Q: What does r2SCAN shifted to the HSE06 gap + SOC give for trigonal AgNpTiO6 (space group P-31c, No. 163)?
A: The computed absorption threshold measured from the band-gap energy is 0.06 eV, the threshold energy for direct absorption of 10 per micrometer is 1.86 eV, the linear absorption coefficient (direct transitions, 589 nm) is 27 per μm and the ideal solar cell efficiency η (thickness L = 0.5 μm, direct absorption) is 25.3 %.

Q: What does r²SCAN give for HfAgB (space group Cmcm)?
A: The C44 is 106 GPa, the C55 is 167 GPa and the C66 is 129 GPa.

Task: estimate the r2SCAN+rVV10 shifted to the HSE06 gap result for triclinic C23H16O (space group P-1, No. 2).
Answer: long-wavelength index of refraction 1.89, high-frequency dielectric constant 3.58, index of refraction at 589 nm 1.98, optical birefringence (λ → ∞) 0.298, birefringence at 589 nm 0.368 and Abbe number Vd 13

Task: estimate the GGA-PBEsol result for Ni3CuGe2 (space group P6/mmm).
Answer: K0 157 GPa

Q: What does r²SCAN give for monoclinic Ag2In2GeS6 (space group Cc, No. 9)?
A: The VB1–VB2 splitting is 0.06 eV.

Q: What does r2SCAN+rVV10 give for amorphous silicon boron barium oxynitride (B/(Si+B+Ba) = 0.1, Ba/(Si+B+Ba) = 0.06, N/(N+O) = 0.68) (remark: a learned potential made the glass)?
A: The electronic contribution to the dielectric constant is 3.37 and the static dielectric constant is 7.41.

Task: estimate the r2SCAN+rVV10 result for rhombohedral In2AlAsP2 (space group R-3m, No. 166).
Answer: calculated density 4.42 g/cm³, E_compound − E_competing phases 116 meV/atom, cohesive energy (E_coh) 3.56 eV/atom and electronic density of states at the Fermi level N(EF) 0.10 per eV per atom

Task: estimate the r²SCAN result for tetragonal Fe3Al (space group I4/mmm, No. 139) (remark: metallic, and in good metals electrons carry most of the heat).
Answer: ratio of bulk to shear moduli (K/G) 2.66, longitudinal speed of sound 5.88 km/s, transverse wave speed cT 2.95 km/s, mean sound speed 3.30 km/s, ΘD 428 K and minimal lattice thermal conductivity (k_min) 1.2 W/(m K)

Task: estimate the r2SCAN+D3(BJ) result for a neutral missing Sr atom in monoclinic CsSrN9 (space group C2/c, No. 15) (44-atom simulation cell, with respect to the elemental phases) (remark: doubtful: it includes the strain energy of another functional's geometry).
Answer: energy of formation 9.19 eV

Task: estimate the r²SCAN result for Mg3NbFe8 (space group R3m) (remark: metallic, and in good metals electrons carry most of the heat).
Answer: ratio of bulk to shear moduli (K/G) 1.66, longitudinal speed of sound 5.78 km/s, transverse wave speed cT 3.34 km/s, mean sound speed 3.71 km/s, ΘD 458 K and minimal lattice thermal conductivity (k_min) 1.2 W/(m K)

Q: What does Boltzmann equation in r2SCAN, with Na's mass set to 112 give for ilmenite-type NaBiO3 (temperature: 300, mass of: Na, mass: 112.0)?
A: The coherence fraction κC/(κP + κC) at room temperature from r2SCAN BTE calculations with one element's mass modified is 3.91 %, the 4-phonon to total scattering rate ratio τ_4ph⁻¹/τ_tot⁻¹ for heat-carrying modes with one element's mass rescaled (phonon BTE, r2SCAN, 300 K) is 14.0 %, the phonon MFP at 50% κL accumulation at room temperature from the r2SCAN BTE with the atomic mass of one element modified is 33.4 nm, the r2SCAN phonon thermal conductivity in the a direction at room temperature from Boltzmann transport theory with one element's mass artificially altered is 4.71 W/(m K), the phonon thermal conductivity along the b axis at room temperature from r²SCAN Boltzmann transport calculations with the mass of one atomic species modified is 4.71 W/(m K) and the lattice thermal conductivity along the c axis at room temperature (BTE, r2SCAN, one element's mass modified) is 2.25 W/(m K).

Q: What does HSE give for C at the O position in triclinic BaAl2(P2O7)2 (space group P-1, No. 2) (site multiplicity 2, Wyckoff letter i, coordinates 0.23, 0.64, 0.98)?
A: The (-/2-) defect level above the top of the valence band is 5.95 eV and the (-/2-) defect level below the bottom of the conduction band is 1.53 eV.

Q: What does r²SCAN give for orthorhombic Rh2O3 (space group Pbcn, No. 60)?
A: The C11 is 427 GPa, the C12 is 160 GPa, the C13 is 152 GPa, the C22 is 424 GPa, the C23 is 230 GPa and the C33 is 439 GPa.

Q: What does r2SCAN+rVV10 give for KHgPaCl6 (space group P-31c)?
A: The average Bader volume of K is 22.8 Å³, the average Bader volume of Hg is 42.2 Å³, the average Bader volume of Pa is 17.7 Å³ and the average Bader volume of Cl is 34.7 Å³.

Q: What does r2SCAN+rVV10 with HSE06 band edges give for a film of orthorhombic YF3(010) on orthorhombic SnS(100)?
A: The valence band lineup (film measured from the substrate) is -5.89 eV and the conduction band lineup (film measured from the substrate) is 3.20 eV.

Q: What does r²SCAN give for orthorhombic Ag5InGa2 (space group Immm, No. 71)?
A: The occupation n_4s per Ga atom is 1.4, the centre of gravity of the occupied Ga 4s states with respect to the Fermi energy is -6.29 eV, the occupation n_4p per Ga atom is 2.4 and the centre of gravity of the occupied Ga 4p states with respect to the Fermi energy is -3.74 eV.

Task: estimate the r2SCAN+DMFT at 600 K with a fixed double counting, paramagnetic result for Ni2RhIn (space group F-43m) (double counting: fixed, bands: r2scan, kelvin: 600).
Answer: PM-state E_gap (DMFT) 0.0 eV

Task: estimate the DD-RSH-CAM result for Sn at the Bi position in triclinic Sr2BiV3O11 (space group P-1, No. 2).
Answer: (+/0) defect level above the top of the valence band 2.81 eV and (+/0) defect level below the bottom of the conduction band 2.60 eV

Q: What does r²SCAN give for monoclinic Fe3CuSb4Te4 (space group Pm, No. 6) (remark: not the ground state)?
A: The enthalpy of formation is 0.12 eV/atom.

Q: What does r²SCAN give for tetragonal KNa2BN2 (space group I4/mmm, No. 139)?
A: The E_above_hull is 0.0 meV/atom, the cohesive energy (E_coh) is 3.78 eV/atom and the calculated density is 2.26 g/cm³.

Task: estimate the r2SCAN+U+rVV10 result for monoclinic Cs2VCl4F2 (space group C2/m, No. 12).
Answer: max. atomic-sphere spin moment ms 0.75 μ_B

Q: What does r²SCAN give for tetragonal La2VIr3P4 (space group P-4m2, No. 115) (remark: metallic, and in good metals electrons carry most of the heat)?
A: The ratio of bulk to shear moduli (K/G) is 2.05, the longitudinal speed of sound is 5.15 km/s, the transverse wave speed cT is 2.80 km/s, the mean sound speed is 3.12 km/s, the ΘD is 359 K and the minimal lattice thermal conductivity (k_min) is 0.89 W/(m K).

Task: estimate the r²SCAN result for MgPt4Cu3 (space group Pmma).
Answer: N(EF) 0.41 per eV per atom

Task: estimate the r2SCAN+rVV10 result for tetragonal Ho4GaSe3 (space group I4/mmm, No. 139).
Answer: modulus of rigidity 52 GPa and modulus of elasticity 129 GPa

Task: estimate the r²SCAN result for cubic RhPtAuIn (space group F-43m, No. 216).
Answer: Re(ε) at 633 nm -2.7 and optical dielectric constant (imaginary part, 633 nm) 19

Q: What does MACE-MPA-0 (machine-learned potential) give for tetragonal V8Au (space group I4/mmm, No. 139)?
A: The shear modulus (VRH average) is 49.54 GPa, the Hill-averaged Young's modulus is 135.4 GPa, the C11 is 244.7 GPa, the C12 is 129.4 GPa, the C13 is 129.1 GPa and the C33 is 251.7 GPa.

Q: What does GGA-PBEsol give for orthorhombic ordered Mg0.25Hg0.75S0.25Te0.75 (space group Amm2, No. 38)?
A: The calculated density is 6.783 g/cm³, the mean nearest-neighbour distance is 2.669 Å, the unit-cell parameter a is 4.499 Å, the b lattice parameter is 8.970 Å, the c-axis length is 12.63 Å and the average distance from Hg to its 4 nearest neighbors is 2.751 Å.

Task: estimate the SOGGA result for hexagonal ZrPtIn (space group P-62m, No. 189).
Answer: volume 19.0 Å³/atom

Q: What does r²SCAN give for orthorhombic Rb2Co3S4 (space group Ibam, No. 72)?
A: The EFG tensor eigenvalue Vzz for Rb is -2.32 ×10²¹ V/m², the quadrupole asymmetry parameter for rubidium is 0.52, the magnitude of the Rb quadrupole coupling constant is 7.48 MHz, the highest pure quadrupole resonance frequency of rubidium is 3.90 MHz, the EFG tensor eigenvalue Vzz for S is -3.18 ×10²¹ V/m² and the quadrupole asymmetry parameter for sulfur is 0.28.

Task: estimate the DD-RSH-CAM result for interstitial Cl in CuAlCl4 (space group P-42c) (remark: further charges may be stable).
Answer: (0/-) defect level above the top of the valence band 4.41 eV and (0/-) defect level below the bottom of the conduction band 2.96 eV

Task: estimate the r²SCAN result for monoclinic Y4N2Se2S (space group C2/m, No. 12) (at T = 300 K).
Answer: phonon frequency at 50% of cumulative κ_lat (grain size 100 nm) 86 cm⁻¹ and phonon frequency at 90% of cumulative κ_lat (grain size 100 nm) 199 cm⁻¹

Task: estimate the r2SCAN+rVV10 result for tetragonal ThOS(001) on a rhombohedral Ba3P2O8(0001) substrate.
Answer: work of separation 0.27 J/m², minimum interfacial distance 3.42 Å and interfacial dipole shift 0.43 eV